compound, symmetry, theory, remark, result
Ba4Mn4Sn3Ge, I4mm, DFT (r2SCAN), not the ground state, volume of the unit cell 736.9 Å³; number of atoms in the cell 24
Bi(N3)3, #2, r2SCAN+rVV10, -, unit-cell volume 268.8 Å³; number of atoms in the cell 20
HfCr2Ni9, #139, DFT-PBE, -, unit-cell volume (24 atoms) 279.6 Å³
LiB22N22, #12, r2SCAN+D4, -, volume of the conventional unit cell (90 atoms) 785.7 Å³
B2 LuAu, #221, AM05, -, volume of the unit cell (Z = 1) 42.05 Å³
La8Bi2Te4SeS, #12, PET-OMat-S (machine-learned potential), -, unit cell volume 1058 Å³; number of formula units Z 2
KLi2Cu3As2, #166, DFT (r2SCAN), -, cell volume (hexagonal axes) 475.2 Å³; number of formula units Z 3
Ca2PI, #166, DFT-PBEsol, -, "cell volume (hexagonal axes, 12 atoms) 342.4 Å³"
L12 Ni3Fe, Pm-3m, DFT-PBEsol, -, cell volume V 42.43 Å³; number of formula units Z 1
alpha-BiNbO4, -, DFT-PBEsol, -, conventional cell volume (Z = 4) 331.4 Å³; volume per atom 13.81 Å³
ZnO, #156, DFT (r2SCAN), -, volume of the unit cell (12 atoms) 141.7 Å³; volume per atom 11.80 Å³
HfZr5O6, #189, DFT-PBEsol, -, unit cell volume (Z = 1) 150.6 Å³
PbGeAs2, I-42d, r2SCAN+rVV10, -, unit cell volume 413.4 Å³; number of atoms in the cell 16
Sb2OSeS, #12, r2SCAN+rVV10, -, conventional cell volume (Z = 4) 457.0 Å³
TiHf2TaSi4, #47, DFT-PBEsol, -, unit cell volume 127.0 Å³; number of formula units Z 1
Zr3Ga5, Cmcm, revTPSS, -, cell volume 556.8 Å³; number of formula units Z 4
stannite Cu2CoSnS4, -, r2SCAN0, -, unit cell volume 316.3 Å³; number of formula units Z 2
Nb5Cu, #65, DFT (r2SCAN), -, cell volume V 204.2 Å³; number of atoms in the cell 12
Ag3ScO3, #164, DFT (r2SCAN), -, unit cell volume 855.7 Å³; number of atoms in the cell 56
TaWC2, P4/mmm, DFT-PBE, -, cell volume V 42.75 Å³; number of atoms in the cell 4; volume per atom 10.69 Å³
ilmenite-type MgGeO3, #148, PET-MAD-S 1.6 (machine-learned potential), -, "volume of the unit cell (hexagonal axes, 30 atoms) 291.4 Å³; volume per atom 9.713 Å³"
cubic BaSnO3, -, DFT (r2SCAN), -, cell volume 70.50 Å³; number of formula units Z 1
In2Al2AsPSb2, #6, PET-MAD-S 1.6 (machine-learned potential), -, cell volume 224.0 Å³; number of atoms in the cell 8
Ga4PN3, P3m1, DFT-PBE, -, volume of the conventional unit cell 110.2 Å³; number of formula units Z 1
Mg2HfZrN4, #10, DFT-PBEsol, -, volume of the unit cell 89.86 Å³; number of formula units Z 1
ordered Sn0.3Si0.7, #119, SevenNet-0 (machine-learned potential), -, cell volume V 480.8 Å³; number of atoms in the cell 20
LiGeBiSe3, Cm, DFT-PBEsol, -, cell volume 1104 Å³; number of formula units Z 8
Ag12SiGeS2O16, #119, DFT (r2SCAN), -, unit-cell volume 878.6 Å³; number of formula units Z 2; volume per atom 13.73 Å³
half-Heusler LiInGe, -, SCAN, -, conventional cell volume 249.8 Å³; number of formula units Z 4
ordered Mg0.5Zn0.5O, #166, DFT (r2SCAN), -, "cell volume (hexagonal axes, 12 atoms) 114.0 Å³"
ZrGeTe, #129, PET-OMat-S+D3(BJ) (machine-learned potential), -, cell volume V (6 atoms) 126.3 Å³; volume per atom 21.04 Å³
PbZn4Te2Se3, #8, DFT-PBEsol, -, unit-cell volume 533.8 Å³; number of atoms in the cell 20